First-principles data

formula & symmetry & system & theory & E$_{ads}$(F) from HSE06+D4 [eV] \\
\hline
Sc4In2O9 & P-3c1 & (0001) surface, slab: large & the study of adsorption in HSE06+D4 (starting from r2SCAN's structures) & 0.945 \\